Simulation summary

| compound | symmetry | theory | distance to the next valence band [eV] |
|---|---|---|---|
| orthorhombic CaNbO$_{2}$N | Pmc2$_{1}$, no. 26 | r²SCAN | 0.05 |
| BiK2RbSe3 | P213 | r²SCAN+rVV10 | 0.00 |